We ran r²SCAN on Fe3AlSi2 (P4/mmm) and found that its elastic constant C11 is 449 GPa, its elastic constant C12 is 148 GPa, its elastic constant C13 is 149 GPa, its elastic constant C33 is 432 GPa, its elastic constant C44 is 158 GPa and its elastic constant C66 is 160 GPa.

When monoclinic Zn3GaN3 (#10) is calculated with r²SCAN, the mass per unit volume is 6.29 g/cc, the ΔE vs. competing phases is 39 meV atom⁻¹ and the cohesive energy is 3.26 eV per atom.

We ran r2SCAN+rVV10 on GaSiSe3 (P-31m) and found that its electric field gradient (EFG) Vzz at gallium nuclei is -0.62 ×10²¹ V/m², its Ga-site field-gradient asymmetry parameter is 0.00, its magnitude of e²qQ/h at the Ga site is 2.54 MHz, its frequency of the uppermost Ga NQR line is 1.27 MHz, its electric field gradient (EFG) Vzz at silicon nuclei is -3.59 ×10²¹ V/m² and its Si-site field-gradient asymmetry parameter is 0.00.

When triclinic C9H6N3O7Tb (#2) is calculated with r2SCAN+rVV10, the Bader volume averaged over Tb sites is 13.5 Å3, the Bader volume averaged over C sites is 7.8 Å3, the Bader volume averaged over O sites is 15.9 Å3, the Bader volume averaged over N sites is 13.7 Å3 and the Bader volume averaged over H sites is 3.9 Å3.

When Ni on Ga's site in wurtzite GaN (P63mc) is calculated with r2SCAN with HSE06 band edges (remark: further charges may be stable), the zero-phonon energy for hole capture at a centre of charge -1 is 2.11 eV, the relaxation energy E_rel (hole capture, initial charge -1) is 0.39 eV, the mean energy of the phonons coupled to hole capture by a centre of charge -1 is 68 meV, the HR factor S, lower limit (h⁺ capture, charge state -1) is 5.8, the classical energy barrier for hole capture by multiphonon emission at charge -1 is 1.87 eV and the luminescence peak if a centre of charge -1 captures a hole radiatively is 1.72 eV.

When monoclinic Y2ScIn3Te6 (#12) is calculated with r2SCAN + SOC (remark: The undoped crystal's own electrons and holes change the coefficient by 10 μV/K or more up to 10¹⁹ per cm³ at 300 K, up to 10¹⁹ at 600 K and up to 10²⁰ at 900 K, and the second set's often at heavier doping and lower temperature too. Those values, of which some even have their sign reversed, hang on the overlap, and on giving electrons and holes the same relaxation time. r2SCAN can close a real gap. HSE06 gives these bands no gap), the S (undoped, third-best conducting axis, 300 K) is -59 uV/K, the S (undoped, third-best conducting axis, 600 K) is -48 uV/K and the S (undoped, third-best conducting axis, 900 K) is -35 uV/K.

We ran HSE06 + SOC on tetragonal CaLa2Ta2N6 (#139) and found that its intrinsic electrical conductivity divided by the relaxation time at 600 K is 0.0046 ×10¹⁸ per Ω m s and its intrinsic electrical conductivity divided by the relaxation time at 900 K is 0.092 ×10¹⁸ per Ω m s.

When hexagonal Zr2BiSb (#194) is calculated with r2SCAN+rVV10, the Zr 4d partial density of states at the Fermi level per eV per Zr atom is 0.66, the Bi 6s partial density of states at the Fermi level per eV per Bi atom is 0.004, the Bi 6p partial density of states at the Fermi level per eV per Bi atom is 0.044, the Sb 5s partial density of states at the Fermi level per eV per Sb atom is 0.001 and the Sb 5p partial density of states at the Fermi level per eV per Sb atom is 0.030.

We ran HSE06 on the (110) surface of Ca3BN3 (P4/mmm) (ending in Ca3BN3 over Ca3BN3, from the bulk band edges) and found that its surface electron affinity is 1.53 eV.

We ran LDA on PoCl (C2/m) (+0.75% biaxial strain in the (001) plane) (remark: doubtful: it relaxed to a cell whose proportions differ from the given one's by over 8%) and found that its lowest zone-center optical phonon frequency (negative if imaginary) is 35.31 cm⁻¹.

We ran r2SCAN+rVV10 on C10H24Br2GeP2 (C2/c) and found that its electron density-of-states effective mass is 5.0 m_e, its NC (300 K) is 2.8e+20 per cm³, its energy separation to the next conduction band is 0.00 eV, its effective hole mass is 16 m_e, its density of states effective mass of holes is 13 m_e and its effective density of states at the valence band edge at room temperature is 1.2e+21 per cm³.

We ran r2SCAN+U on tetragonal CuMg30NiO32 (#123) and found that its local magnetic moment on Cu is 0.72 μ_B and its local magnetic moment on Ni is 1.67 μ_B.

We ran r2SCAN+rVV10 on orthorhombic Ca3Se2S (#71) and found that its electric field gradient (EFG) Vzz at selenium nuclei is 0.64 ×10²¹ V/m², its Se-site field-gradient asymmetry parameter is 0.15, its electric field gradient (EFG) Vzz at sulfur nuclei is -0.57 ×10²¹ V/m², its S-site field-gradient asymmetry parameter is 0.26, its magnitude of e²qQ/h at the S site is 0.948 MHz and its frequency of the uppermost S NQR line is 0.479 MHz.

When tetragonal La3Au2 (#127) is calculated with r²SCAN, the DOS at EF is 1.06 per eV per atom.

When VO2(M2) is calculated with r2SCAN+U (remark: has imaginary modes; without LO-TO splitting), the top zone-centre optical mode is 821 cm⁻¹. Experiment gives VO2 (low-temperature phase, P21/c) a highest zone-centre phonon of 710 cm⁻¹ (infrared-active, E perpendicular to a_m, infrared spectroscopy).

We ran r2SCAN+rVV10 on monoclinic Ba6Ga2I3Br (#12) and found that its electric field gradient (EFG) Vzz at gallium nuclei is 5.91 ×10²¹ V/m², its Ga-site field-gradient asymmetry parameter is 0.82, its magnitude of e²qQ/h at the Ga site is 24.4 MHz, its frequency of the uppermost Ga NQR line is 13.5 MHz, its electric field gradient (EFG) Vzz at bromine nuclei is 3.65 ×10²¹ V/m² and its Br-site field-gradient asymmetry parameter is 0.13.

When free carriers (electrons) in trigonal CaAl2Ge2 (#164) is calculated with HSE06 + SOC, the Seebeck coefficient at 600 K and a carrier concentration of 1e+18 cm⁻³ is -75 uV/K, the Seebeck coefficient at 600 K and a carrier concentration of 1e+19 cm⁻³ is -81 uV/K, the Seebeck coefficient at 600 K and a carrier concentration of 1e+20 cm⁻³ is -111 uV/K and the Seebeck coefficient at 600 K and a carrier concentration of 1e+21 cm⁻³ is -55 uV/K.

We ran HSE06 on the (010) surface of ZnSeO4·H2O (C2/c) (ending in half a plane of Zn over 2 O, from the bulk band edges) and found that its surface electron affinity is 4.40 eV.

When tetragonal SrMg2Ag2 (#139) is calculated with r²SCAN, the electric field gradient (EFG) Vzz at strontium nuclei is 0.97 ×10²¹ V/m², the Sr-site field-gradient asymmetry parameter is 0.00, the magnitude of e²qQ/h at the Sr site is 7.18 MHz and the frequency of the uppermost Sr NQR line is 1.20 MHz.

When hexagonal TaCoB4 (#191) is calculated with r²SCAN, the volume-normalised absorption cross-section of a small spherical particle in water over 400–700 nm is 13 μm²/μm³ and the volume-normalised absorption cross-section of a small spherical particle in water over 700–1350 nm is 4.4 μm²/μm³.

We ran r²SCAN on orthorhombic NbVIrPt (#47) and found that its magnitude of e²qQ/h at the V site is 0.378 MHz and its frequency of the uppermost V NQR line is 0.075 MHz.

When 3R-CuInO2 is calculated with HSEsol, the formation enthalpy is -1.26 eV per atom.

We ran r²SCAN on orthorhombic La5Si3N9 (#64) and found that its shear modulus is 80 GPa and its modulus of elasticity in tension is 202 GPa.

When orthorhombic AgHgAsO4 (#63) is calculated with Meep, on r2SCAN with the gap of HSE06, the polarization extinction ratio (PER) of the wire grid at 248 nm is 8.6 dB and the WGP transmittance at 248 nm is 70 %.